Computed values

Calculations on RbTlHgS2 in P2/c with r²SCAN+rVV10 yield a unit cell volume (Z = 2) of 317.2 Å³.
Calculations on KLiBe2Sb2 in P-3m1 with GGA-PBEsol yield a unit cell volume of 128.5 Å³ and a number of atoms in the cell of 6.
With r²SCAN, we obtain for LiPbLuSe3 in C2/m a unit cell volume of 591.1 Å³ and a number of atoms in the cell of 24.
Calculations on zinc-blende gallium arsenide in F-43m with PET-OMat-S (machine-learned potential) yield a unit cell volume of 190.6 Å³, a number of atoms in the cell of 8 and a volume per atom of 23.83 Å³.
Calculations on Ge2ScGaS5 in P3m1 with DFT-LDA yield a unit cell volume (9 atoms) of 168.2 Å³.
With r²SCAN, we obtain for Ag2SiS2Se in Imm2 a unit cell volume of 269.9 Å³ and a number of atoms in the cell of 12.
With GGA-PBEsol, we obtain for icosahedral boron arsenide (B6As) a unit cell volume (hexagonal axes, Z = 6) of 385.7 Å³ and a volume per atom of 9.184 Å³.
With r²SCAN, we obtain for ZrAu4Al2 in Pnma a unit cell volume (28 atoms) of 500.9 Å³.
With PET-MAD-S 1.6 (machine-learned potential), we obtain for Ba3ZrSn2O9 in P-3m1 a unit cell volume of 215.3 Å³ and a number of formula units Z of 1.
With GGA-PBEsol, we obtain for Ag3Zn2 in R-3m a unit cell volume (hexagonal axes) of 231.1 Å³ and a number of atoms in the cell of 15.
With PET-OMat-S (machine-learned potential), we obtain for Ni3Fe4Pd2Co3 in P321 a unit cell volume of 136.7 Å³ and a number of atoms in the cell of 12.
Calculations on CsCl-type LiHg with PBE+D3 yield a unit cell volume of 35.61 Å³, a number of atoms in the cell of 2 and a volume per atom of 17.81 Å³.
Calculations on In2Ga2N3Sb in Pm with PET-MAD-S 1.6 (machine-learned potential) yield a unit cell volume of 131.4 Å³ and a number of atoms in the cell of 8.
With PET-OMAD-S (machine-learned potential), we obtain for Sn2Ge5Te7 in R-3m a unit cell volume (hexagonal axes, 42 atoms) of 1137 Å³ and a volume per atom of 27.07 Å³.
Calculations on GeSnO4 in Cmmm with GGA-PBE yield a unit cell volume of 133.3 Å³ and a number of formula units Z of 2.
Calculations on ScAg5 in P-62m with r²SCAN yield a unit cell volume (6 atoms) of 107.1 Å³.